With DFT-r2SCAN, we obtain for Ni2RhPt5 (Pbam) a states at the Fermi level of 1.22 per eV per atom.

With DFT-HSE06, we obtain for Ni5Co2Sn (I4/mmm) a magnetic moment of 0.81 μB/atom.